crystal; space group; system; experimental value; functional; remark; result
Co2PtSi4; R-3m; -; -; DFT-r2SCAN; -; "avg. Bader charge (Co) -0.82 e; avg. Bader charge (Pt) -1.04 e; avg. Bader charge (Si) 0.67 e"
CoRh2Al4; P4/mmm; -; -; r²SCAN + SOC; -; m_orb(Co) for M ∥ a 0.030 μ_B
Cu2InGaTe4; I-42m; -; -; DFT-PBEsol; -; softest optical mode frequency at q = 0 (negative if unstable) 48.08 1/cm
ordered Sn2Se2.5S0.5; C2/m; -; -; r²SCAN+rVV10; -; "single-crystal elastic constant C11 88.2 GPa; single-crystal elastic constant C12 25.3 GPa; single-crystal elastic constant C13 19.2 GPa; single-crystal elastic constant C22 91.8 GPa; single-crystal elastic constant C23 33.0 GPa; single-crystal elastic constant C33 39.6 GPa"
ZrMo2 on top of GaP(100); -; -; -; DFT-r2SCAN; -; interfacial energy -0.47 J/m^2
MnNi7; Fm-3m; -; -; DFT-r2SCAN; -; total magnetic moment per atom 1.1 μB per atom
Nb10Si7; P-31m; -; -; DFT-r2SCAN; -; "plasma frequency ω_p 2.75 eV; rms band velocity at the Fermi level 2.88 ×10⁵ m/s; ρ_0 × λ 20.7 ×10⁻¹⁶ Ω m²; minimum plasma frequency 2.63 eV; ω_p,max 2.81 eV; resistivity–mean free path product along the best axis 19.7 ×10⁻¹⁶ Ω m²"
m-ZrO2; -; -; formation enthalpy -1097.5 kJ/mol, or -3.7915 eV/atom (α, 298 K); DFT-r2SCAN; -; formation energy -3.7 eV/atom
Au2HfS3; C2/m; -; -; r²SCAN+rVV10; -; "density 8.00 g/cc; energy above the lowest-energy combination of other phases 30 meV atom⁻¹; energy of cohesion 4.83 eV/atom"
Ca2Mg2As3; C2/m; -; -; DFT-r2SCAN; -; "effective mass of conduction electrons along a direction inclined 17° to the reciprocal lattice vector a* 0.28 mₑ; electron effective mass m_e* along the b direction 0.58 mₑ; effective electron mass at 17° to the c direction 3.8 mₑ"
a-Ta0.73Ge0.2Ga0.07O2.33; -; -; -; r²SCAN+rVV10; a learned potential made the glass; "density 6.481 g/cc; E 74.579 GPa; mean number of nearest neighbours around a cation 5.156; average bond length d_avg 1.911 Å; formation energy -2.723 eV/atom"
CaCu2Ga; Pnma; (011) surface; -; DFT-r2SCAN; -; work function Φ 2.3 eV
Sr3Si2As4; C2/c; S_As defect, 8f site, fractional coordinates 0.24, 0.43, 0.25; -; DD-RSH-CAM; -; "charge-state transition level (1+/0) referenced to the VBM 1.56 eV; donor ionization energy (1+/0) 0.03 eV"
C10H10Cl6N2Pt; Ibam; -; -; r²SCAN+rVV10; -; cohesive energy per atom with spin-orbit coupling (SOC) 4.55 eV/atom
Cu7Al; Fm-3m; -; -; DFT-r2SCAN; -; "Raman efficiency dS/dΩ of the most intense line 0 ×10⁻⁹ per cm per sr; summed Raman efficiency ΣS_i (all peaks) 0 ×10⁻⁹ per cm per sr"
CdI2; R-3m; -; CdI2 (phase not stated): exciton binding energy 0.17 eV (single crystal, metastable exciton X1 near 6 eV, above the fundamental edge, reflectivity), refractive index 2.7 (at 600 nm); G0W0+BSE; -; "lowest direct exciton binding energy 0.474 eV; n at 589 nm including e–h interaction 2.442"